First-principles data

Task: estimate the PBEsol result for C4H14Br2CoN2O6 (space group #14) (using the C4H14Cl2CoN2O6 cell parameters).
Answer: maximum site-projected spin moment 2.500 Bohr magnetons

Q: What does HSE06 give for Rb3Na2MgF9 (space group #164)?
A: The calculated band gap is 0.0 eV.